- CuPd2F6 in P42/mnm: r²SCAN+U E_hull 23 meV per atom, volumetric mass density 5.53 g/cc
- Cs2LiAlCl6 in P-3m1: r²SCAN+rVV10 E_hull 0.0 meV per atom, cohesive energy E_c 3.68 eV/atom, volumetric mass density 3.26 g/cc
- Tl2BiSbTe4 in P2/m: r²SCAN+rVV10 E_hull 2 meV per atom, cohesive energy E_c 2.80 eV/atom, volumetric mass density 7.63 g/cc, DFT+SOC formation energy -0.237 eV/atom
- orthorhombic ScNiRbF6 in Imma, No. 74: r²SCAN+U E_hull 30 meV per atom, volumetric mass density 3.44 g/cc
- Li4(OH)3Br in P21/m: DFT (r2SCAN) E_hull 0.0 meV per atom, cohesive energy E_c 3.78 eV/atom, volumetric mass density 2.00 g/cc [measured: Li4(OH)3Br (phase not stated): density = 1.85 g/cm³ (solid close to peritectic temperature (289 C))]
- K4PaU3O12 in Im-3m: r²SCAN+U E_hull 0.0 meV per atom, volumetric mass density 6.66 g/cc
- orthorhombic Ra2PoF8 in Imm2, No. 44: DFT (r2SCAN) E_hull 2 meV per atom, cohesive energy E_c 4.45 eV/atom, volumetric mass density 7.61 g/cc, DFT+SOC formation energy -3.268 eV/atom
- K3FeO3 in C2/m: r²SCAN+U E_hull 10 meV per atom, volumetric mass density 2.94 g/cc
- monoclinic TcCu2CsI8 in C2/m, No. 12: r²SCAN+U+rVV10 E_hull 68 meV per atom, volumetric mass density 5.21 g/cc, DFT+SOC formation energy -0.473 eV/atom
- Rb2CuAuI6 in C2/m: r²SCAN+rVV10 E_hull 12 meV per atom, cohesive energy E_c 2.60 eV/atom, volumetric mass density 5.18 g/cc, DFT+SOC formation energy -0.753 eV/atom
- orthorhombic praseodymium cuprate in Cmce, No. 64: DFT (r2SCAN) (remark: 4f levels left out) E_hull 28 meV per atom, volumetric mass density 7.30 g/cc, total magnetic moment without the 4f contribution 0.00 μB per formula unit
- monoclinic CrRbP2SeS6 in C2, No. 5: r²SCAN+rVV10 E_hull 1 meV per atom, cohesive energy E_c 3.69 eV/atom, volumetric mass density 2.90 g/cc
- monoclinic PaK2Cl6 in C2/m, No. 12: r²SCAN+rVV10 E_hull 15 meV per atom, cohesive energy E_c 4.17 eV/atom, volumetric mass density 3.19 g/cc, DFT+SOC formation energy -2.324 eV/atom
- monoclinic ordered Cs0.4Li0.6I in C2/m, No. 12: r²SCAN+rVV10 E_hull 0.0 meV per atom, cohesive energy E_c 2.91 eV/atom, volumetric mass density 4.04 g/cc, DFT+SOC formation energy -1.526 eV/atom
- BaCd2(AsO4)2 in R-3: DFT (r2SCAN) E_hull 6 meV per atom, cohesive energy E_c 4.30 eV/atom, volumetric mass density 5.82 g/cc
- tetragonal GdTl9Se6 in I4/m, No. 87: r²SCAN+rVV10 E_hull 11 meV per atom, cohesive energy E_c 3.31 eV/atom, volumetric mass density 8.95 g/cc, DFT+SOC formation energy -0.638 eV/atom
- α-zinc diphosphate in C2/c, No. 15: DFT (r2SCAN) E_hull 0.0 meV per atom, cohesive energy E_c 4.88 eV/atom, volumetric mass density 4.16 g/cc [measured: Zn2P2O7 (α, C2/c): density = 4.13 g/cm³ (single crystal, X-ray density, X-ray diffraction)]
- RbCuFe(PO4)2 in P21/c: r²SCAN+U E_hull 0.0 meV per atom, volumetric mass density 3.95 g/cc
- trigonal Ag2ThP2 in P-3m1, No. 164: DFT (r2SCAN) E_hull 2 meV per atom, cohesive energy E_c 4.46 eV/atom, volumetric mass density 8.03 g/cc, DFT+SOC formation energy -0.766 eV/atom
- monoclinic C12H8N2O4S2 in C2/c, No. 15: r²SCAN+rVV10 E_hull 454 meV per atom, cohesive energy E_c 4.98 eV/atom, volumetric mass density 1.68 g/cc
- monoclinic Cr2Na3SbTe6 in C2/m, No. 12: r²SCAN+rVV10 E_hull 26 meV per atom, cohesive energy E_c 3.05 eV/atom, volumetric mass density 5.31 g/cc, DFT+SOC formation energy -0.645 eV/atom
- orthorhombic Bi2PdBa3 in Pnma, No. 62: r²SCAN+rVV10 E_hull 4 meV per atom, cohesive energy E_c 3.75 eV/atom, volumetric mass density 6.95 g/cc, DFT+SOC formation energy -1.035 eV/atom
- orthorhombic Ba3TeSe2 in Immm, No. 71: r²SCAN+rVV10 E_hull 18 meV per atom, cohesive energy E_c 4.71 eV/atom, volumetric mass density 5.02 g/cc, DFT+SOC formation energy -2.281 eV/atom
- monoclinic C5H4ClNO3S in P21/c, No. 14: r²SCAN+rVV10 E_hull 272 meV per atom, cohesive energy E_c 4.80 eV/atom, volumetric mass density 2.02 g/cc
- CuAu2F8 in P21/c: DFT (r2SCAN) E_hull 0.0 meV per atom, cohesive energy E_c 2.98 eV/atom, volumetric mass density 6.69 g/cc, DFT+SOC formation energy -1.390 eV/atom
- orthorhombic CrK5O4F2 in Amm2, No. 38: r²SCAN+U E_hull 39 meV per atom, volumetric mass density 2.59 g/cc
- TlAg3TiSe4 in P-43m: r²SCAN+rVV10 E_hull 48 meV per atom, cohesive energy E_c 3.60 eV/atom, volumetric mass density 5.85 g/cc, DFT+SOC formation energy -0.517 eV/atom
- triclinic C8H8O3 in P-1, No. 2: r²SCAN+rVV10 E_hull 148 meV per atom, cohesive energy E_c 5.07 eV/atom, volumetric mass density 1.52 g/cc
- BaAl(BO3)F2 in P-62c: DFT (r2SCAN) E_hull 0.0 meV per atom, cohesive energy E_c 6.21 eV/atom, volumetric mass density 4.47 g/cc
- Ba2BiAlO6 in Fm-3m: DFT (r2SCAN) E_hull 27 meV per atom, cohesive energy E_c 5.15 eV/atom, volumetric mass density 7.50 g/cc, DFT+SOC formation energy -2.400 eV/atom
- monoclinic YAsO3 in P21/m, No. 11: DFT (r2SCAN) E_hull 88 meV per atom, cohesive energy E_c 5.68 eV/atom, volumetric mass density 5.60 g/cc
- niocalite NbCa7Si4O17F: DFT (r2SCAN) E_hull 0.0 meV per atom, cohesive energy E_c 6.31 eV/atom, volumetric mass density 3.29 g/cc [measured: density = 3.32 g/cm³ (niocalite, measured specific gravity, natural crystal)]